formula; space group; method; result
orthorhombic SnCa3H2; Cmcm, no. 63; r2SCAN meta-GGA; "unit cell volume 526.6 Å³; number of formula units Z 4"
Cu4BiAsP2S4; Pm; PET-MAD-S 1.6 (machine-learned potential); "unit cell volume 234.5 Å³; number of atoms in the cell 12; volume per atom 19.54 Å³"